K8SnSb4 (Fd-3m), at 300 K; r²SCAN+rVV10; lattice thermal conductivity: 0.86 W/m-K; isotopically pure lattice thermal conductivity: 0.86 W/m-K; polycrystalline lattice thermal conductivity (100 nm grain size): 0.64 W/m-K; lattice thermal diffusivity αL: 0.87 mm²/s; ρc_v: 0.99 MJ/(m³ K); heat-capacity-weighted relative anharmonic linewidth (% of phonon frequency): 2.1
diopside-type CaMgGe2O6, at a temperature of 300 K; r²SCAN; lattice thermal conductivity along the a axis: 3.6 W/m-K; lattice thermal conductivity along the b axis: 3.0 W/m-K; lattice thermal conductivity κl in the c direction: 5.0 W/m-K
CrN2 (P-6m2, #187), at a temperature of 300 K; r²SCAN; lattice thermal conductivity: 200 W/m-K; isotopically pure lattice thermal conductivity: 220 W/m-K; polycrystalline lattice thermal conductivity (100 nm grain size): 75 W/m-K; lattice thermal diffusivity αL: 71 mm²/s; ρc_v: 2.87 MJ/(m³ K); heat-capacity-weighted relative anharmonic linewidth (% of phonon frequency): 0.19
Bi2MnRuO8 (Cmmm), at 300 K; r²SCAN+U (remark: metallic, and in good metals electrons carry most of the heat; the lattice part leaves out scattering by electrons, so may be too high); lattice thermal conductivity along the a axis: 9.3 W/m-K; lattice thermal conductivity along the b axis: 6.4 W/m-K; lattice thermal conductivity κl in the c direction: 8.8 W/m-K
AgScTe2 (P-421m), at 300 K; r²SCAN+rVV10; lattice thermal conductivity along the a axis: 1.2 W/m-K; lattice thermal conductivity along the b axis: 1.2 W/m-K; lattice thermal conductivity κl in the c direction: 1.2 W/m-K
BaNiF5 (P212121), at 600 K; r²SCAN+U; lattice thermal conductivity along the a axis: 0.88 W/m-K; lattice thermal conductivity along the b axis: 0.95 W/m-K; lattice thermal conductivity κl in the c direction: 1.1 W/m-K
Ce3AgSiS7 (P63), at 600 K; r²SCAN; lattice thermal conductivity along the a axis: 0.79 W/m-K; lattice thermal conductivity along the b axis: 0.79 W/m-K; lattice thermal conductivity κl in the c direction: 1.6 W/m-K
Zr3O3N2 (Cm), at 600 K; r²SCAN; lattice thermal conductivity: 6.5 W/m-K; isotopically pure lattice thermal conductivity: 6.5 W/m-K; polycrystalline lattice thermal conductivity (100 nm grain size): 4.5 W/m-K; lattice thermal diffusivity αL: 2.4 mm²/s; ρc_v: 2.67 MJ/(m³ K); heat-capacity-weighted relative anharmonic linewidth (% of phonon frequency): 4.0
monticellite (CaMgSiO4), at a temperature of 600 K; r²SCAN; lattice thermal conductivity: 3.6 W/m-K; isotopically pure lattice thermal conductivity: 3.6 W/m-K; polycrystalline lattice thermal conductivity (100 nm grain size): 3.1 W/m-K; lattice thermal diffusivity αL: 1.2 mm²/s; ρc_v: 3.05 MJ/(m³ K); heat-capacity-weighted relative anharmonic linewidth (% of phonon frequency): 3.5
CuAlF6 (R-3, #148), at a temperature of 600 K; r²SCAN; lattice thermal conductivity: 7.5 W/m-K; isotopically pure lattice thermal conductivity: 7.5 W/m-K; polycrystalline lattice thermal conductivity (100 nm grain size): 6.1 W/m-K; lattice thermal diffusivity αL: 2.1 mm²/s; ρc_v: 3.64 MJ/(m³ K); heat-capacity-weighted relative anharmonic linewidth (% of phonon frequency): 3.0
CuBO2 (I-42d, #122), at a temperature of 600 K; r²SCAN; lattice thermal conductivity along the a axis: 2.9 W/m-K; lattice thermal conductivity along the b axis: 2.9 W/m-K; lattice thermal conductivity κl in the c direction: 3.6 W/m-K
AuP (Imma, #74), at a temperature of 300 K; r²SCAN; lattice thermal conductivity: 15 W/m-K; isotopically pure lattice thermal conductivity: 15 W/m-K; polycrystalline lattice thermal conductivity (100 nm grain size): 7.9 W/m-K; lattice thermal diffusivity αL: 9.2 mm²/s; ρc_v: 1.59 MJ/(m³ K); heat-capacity-weighted relative anharmonic linewidth (% of phonon frequency): 1.3
SnGe3 (P-4m2, #115), at a temperature of 300 K; r²SCAN (remark: metallic, and in good metals electrons carry most of the heat; the lattice part leaves out scattering by electrons, so may be too high); lattice thermal conductivity along the a axis: 32 W/m-K; lattice thermal conductivity along the b axis: 32 W/m-K; lattice thermal conductivity κl in the c direction: 28 W/m-K
MgGeP2 (P-4m2, #115), at a temperature of 300 K; r²SCAN; lattice thermal conductivity along the a axis: 35 W/m-K; lattice thermal conductivity along the b axis: 35 W/m-K; lattice thermal conductivity κl in the c direction: 22 W/m-K
Ca2CuO2Cl2 (I4/mmm, #139), at a temperature of 300 K; r²SCAN; lattice thermal conductivity along the a axis: 3.5 W/m-K; lattice thermal conductivity along the b axis: 3.5 W/m-K; lattice thermal conductivity κl in the c direction: 1.0 W/m-K
FeSn(BO3)2 (P-1, #2), at a temperature of 300 K; r²SCAN+U; lattice thermal conductivity: 13 W/m-K; isotopically pure lattice thermal conductivity: 14 W/m-K; polycrystalline lattice thermal conductivity (100 nm grain size): 8.1 W/m-K; lattice thermal diffusivity αL: 5.0 mm²/s; ρc_v: 2.63 MJ/(m³ K); heat-capacity-weighted relative anharmonic linewidth (% of phonon frequency): 1.0
ScSiTe3 (P-31m, #162), at a temperature of 300 K; r²SCAN+rVV10; lattice thermal conductivity: 4.8 W/m-K; isotopically pure lattice thermal conductivity: 4.9 W/m-K; polycrystalline lattice thermal conductivity (100 nm grain size): 2.8 W/m-K; lattice thermal diffusivity αL: 3.8 mm²/s; ρc_v: 1.26 MJ/(m³ K); heat-capacity-weighted relative anharmonic linewidth (% of phonon frequency): 0.97
K3SbSe4 (R3c, #161), at a temperature of 300 K; r²SCAN+rVV10; lattice thermal conductivity along the a axis: 0.35 W/m-K; lattice thermal conductivity along the b axis: 0.35 W/m-K; lattice thermal conductivity κl in the c direction: 0.33 W/m-K
FePS (Pmn2_1, #31), at a temperature of 600 K; r²SCAN (remark: metallic, and in good metals electrons carry most of the heat; the lattice part leaves out scattering by electrons, so may be too high); lattice thermal conductivity: 20 W/m-K; isotopically pure lattice thermal conductivity: 20 W/m-K; polycrystalline lattice thermal conductivity (100 nm grain size): 15 W/m-K; lattice thermal diffusivity αL: 6.7 mm²/s; ρc_v: 2.93 MJ/(m³ K); heat-capacity-weighted relative anharmonic linewidth (% of phonon frequency): 0.57
BiMgIrO6 (P-31c), at 300 K; r²SCAN; lattice thermal conductivity along the a axis: 6.3 W/m-K; lattice thermal conductivity along the b axis: 6.3 W/m-K; lattice thermal conductivity κl in the c direction: 2.6 W/m-K
NaLuS2 (R-3m, #166), at a temperature of 600 K; r²SCAN; lattice thermal conductivity along the a axis: 2.6 W/m-K; lattice thermal conductivity along the b axis: 2.6 W/m-K; lattice thermal conductivity κl in the c direction: 1.1 W/m-K
Sr2CaS3 (P-3m1, #164), at a temperature of 300 K; r²SCAN+rVV10; lattice thermal conductivity along the a axis: 8.7 W/m-K; lattice thermal conductivity along the b axis: 8.7 W/m-K; lattice thermal conductivity κl in the c direction: 7.6 W/m-K
CuMnCr4Se8 (F-43m), at 600 K; r²SCAN (remark: metallic, and in good metals electrons carry most of the heat; the lattice part leaves out scattering by electrons, so may be too high); lattice thermal conductivity: 4.4 W/m-K; isotopically pure lattice thermal conductivity: 4.5 W/m-K; polycrystalline lattice thermal conductivity (100 nm grain size): 2.7 W/m-K; lattice thermal diffusivity αL: 2.3 mm²/s; ρc_v: 1.96 MJ/(m³ K); heat-capacity-weighted relative anharmonic linewidth (% of phonon frequency): 1.8
La3MnAlSe7 (P6_3, #173), at a temperature of 600 K; r²SCAN+rVV10; lattice thermal conductivity: 0.73 W/m-K; isotopically pure lattice thermal conductivity: 0.73 W/m-K; polycrystalline lattice thermal conductivity (100 nm grain size): 0.64 W/m-K; lattice thermal diffusivity αL: 0.46 mm²/s; ρc_v: 1.60 MJ/(m³ K); heat-capacity-weighted relative anharmonic linewidth (% of phonon frequency): 4.7
zinc-blende BePo (F-43m, #216), at a temperature of 300 K; r²SCAN; lattice thermal conductivity: 49 W/m-K; isotopically pure lattice thermal conductivity: 49 W/m-K; polycrystalline lattice thermal conductivity (100 nm grain size): 17 W/m-K; lattice thermal diffusivity αL: 35 mm²/s; ρc_v: 1.40 MJ/(m³ K); heat-capacity-weighted relative anharmonic linewidth (% of phonon frequency): 0.61
K2ZnSi2O6 (C222_1, #20), at a temperature of 600 K; r²SCAN; lattice thermal conductivity: 1.1 W/m-K; isotopically pure lattice thermal conductivity: 1.1 W/m-K; polycrystalline lattice thermal conductivity (100 nm grain size): 1.0 W/m-K; lattice thermal diffusivity αL: 0.41 mm²/s; ρc_v: 2.59 MJ/(m³ K); heat-capacity-weighted relative anharmonic linewidth (% of phonon frequency): 7.7
hexagonal Mn5Si3 (P6_3/mcm, #193), at a temperature of 300 K; r²SCAN (remark: metallic, and in good metals electrons carry most of the heat; the lattice part leaves out scattering by electrons, so may be too high); lattice thermal conductivity: 8.5 W/m-K; isotopically pure lattice thermal conductivity: 8.6 W/m-K; polycrystalline lattice thermal conductivity (100 nm grain size): 6.1 W/m-K; lattice thermal diffusivity αL: 3.0 mm²/s; ρc_v: 2.87 MJ/(m³ K); heat-capacity-weighted relative anharmonic linewidth (% of phonon frequency): 1.0; vs experiment: thermal conductivity = 6.699 W/(m K) (293 K)
LiCeO2 (P2_1/c, #14), at a temperature of 300 K; r²SCAN+U; lattice thermal conductivity along the a axis: 3.2 W/m-K; lattice thermal conductivity along the b axis: 2.3 W/m-K; lattice thermal conductivity κl in the c direction: 2.6 W/m-K
ZnSiAsP (I2_12_12_1, #24), at a temperature of 600 K; r²SCAN; lattice thermal conductivity along the a axis: 9.3 W/m-K; lattice thermal conductivity along the b axis: 9.0 W/m-K; lattice thermal conductivity κl in the c direction: 8.6 W/m-K
PdCrSbO6 (P4_2nm, #102), at a temperature of 300 K; r²SCAN+U; lattice thermal conductivity along the a axis: 25 W/m-K; lattice thermal conductivity along the b axis: 25 W/m-K; lattice thermal conductivity κl in the c direction: 37 W/m-K
Lu6WO12 (R-3, #148), at a temperature of 600 K; r²SCAN; lattice thermal conductivity along the a axis: 2.1 W/m-K; lattice thermal conductivity along the b axis: 2.1 W/m-K; lattice thermal conductivity κl in the c direction: 2.6 W/m-K
Ag2ScInS4 (I-4), at 300 K; r²SCAN; lattice thermal conductivity: 0.59 W/m-K; isotopically pure lattice thermal conductivity: 0.59 W/m-K; polycrystalline lattice thermal conductivity (100 nm grain size): 0.48 W/m-K; lattice thermal diffusivity αL: 0.38 mm²/s; ρc_v: 1.56 MJ/(m³ K); heat-capacity-weighted relative anharmonic linewidth (% of phonon frequency): 5.0